Computed values

Crystal & Space group & Case & Method & Remark & Result \\
\hline
tetragonal NiIr2Pt & P4mm, no. 99 & - & r2SCAN meta-GGA & - & bulk modulus 284 GPa \\
cubic Ta6PdPt & Pm-3, no. 200 & uniaxial strain ∥ [111]: +1.6%, transverse dimensions constant & PBEsol+DMFT & - & largest lasting moment of a d shell in the paramagnet 0.021 μB; largest instantaneous moment of a d shell 0.885 μB; mass enhancement of the quasiparticles 1.004 \\
β-Si3N4 & P6_3/m, no. 176 & Ge–Mg complex (Ge_Si–Mg_Si) & HSE06 hybrid DFT & the host may rearrange around Ge_Si–Mg_Si(+1); shallow levels aren't counted & highest stable charge 1 e \\
Ga4NP3 & R3m & Si substituting for P (site 2 of 3), 1 in 12 & r2SCAN meta-GGA & - & lattice constant a 3.699 Å; lattice constant c 36.57 Å; mean distance from the doped site to its 4 nearest neighbours 2.353 Å; change in volume per atom 0.381 % \\
rhombohedral HfTa2NbC3 & R3m, no. 160 & - & DFT (PBEsol) & - & computed band gap 0.0 eV \\
tetragonal Ba2PtZn3Sn4 & P-4m2, no. 115 & - & r2SCAN meta-GGA & - & electrons per atom (filled shells, Ba 5p) 6.0; band centre from the Fermi level (filled shells, Ba 5p) -13.67 eV; electrons per atom (filled shells, Pt 5d) 9.2; band centre from the Fermi level (filled shells, Pt 5d) -2.97 eV; electrons per atom (filled shells, Zn 3d) 10; band centre from the Fermi level (filled shells, Zn 3d) -7.59 eV \\
tetragonal BaSc2As2 & I4/mmm, no. 139 & (1 0 0) surface plane, 8.8 Å thick layer & PET-OMat-S (machine-learned potential) & - & surface energy 0.8 J/m² \\
SmCu3Fe4O12 & Im-3 & - & r2SCAN+U and HSE06 & - & static dielectric constant 23 \\
orthorhombic Mg2CdZnSe2S2 & Amm2, no. 38 & - & DFT (PBEsol) & - & formation energy -1.0 eV per atom \\
hexagonal LaCu2Ga3 & P6/mmm, no. 191 & - & HSE06 hybrid DFT & - & density of states within about 0.2 eV of the Fermi level 0.248 states/eV per atom \\
KScH2As2O8 & C2/c & holes & r2SCAN + SOC & The holes are so heavy that they may hop rather than move in bands, which the calculation assumes & Seebeck coefficient at 300 K (doping 1e+18 per cm³) 771 μV/K; Seebeck coefficient at 300 K (doping 1e+19 per cm³) 572 μV/K; Seebeck coefficient at 300 K (doping 1e+20 per cm³) 374 μV/K; Seebeck coefficient at 300 K (doping 1e+21 per cm³) 179 μV/K \\
tetragonal LiSr2FeN2 & P4_2/mmc, no. 131 & - & r2SCAN meta-GGA & - & largest atomic moment 2.52 μB; magnetisation 0.32 T; size of the spin polarisation at Fermi level 21 %; lead of parallel spins over the best other order 4 meV per magnetic atom \\
orthorhombic BaCoO2Cl & Cmcm, no. 63 & - & r2SCAN+U & - & formation energy -2.1 eV per atom \\
YNiAu & C2/m & - & r2SCAN meta-GGA & - & unscreened plasma energy of free electrons 3.84 eV; least unscreened plasma energy over polarisations 2.82 eV; lowest plasmon 10.55 eV; plasmonic quality −ε1/ε2 at 633 nm 0.13; sunlight absorbed by an opaque piece 41 %; daylight through a 10 nm film 23 % \\
triclinic KHSeO3 & P-1, no. 2 & - & r2SCAN meta-GGA & - & nearest neighbours (H–O) 1.00 Å; nearest neighbours (Se–O) 1.66 Å; nearest neighbours (K–O) 2.77 Å \\
tetragonal Hf2Pd & I4/mmm, no. 139 & - & r2SCAN meta-GGA & - & states at the Fermi level 0.58 per eV per atom \\